- Rh₂TlO₄ (space group R-3m, rhombohedral): r2SCAN unit cell volume (hexagonal axes, 42 atoms) 629.6 Å³
- FeTaO₄ (iron(III) tantalate) (space group I-4m2, tetragonal): PBEsol unit cell volume (Z = 2) 146.1 Å³
- ZnPo (space group Fm-3m): PET-MAD-S 1.6 (machine-learned potential) unit cell volume 204.9 Å³, number of atoms in the cell 8
- TaV2O6(PO4) (space group P4/n): r2SCAN+U unit cell volume 338.5 Å³, number of atoms in the cell 28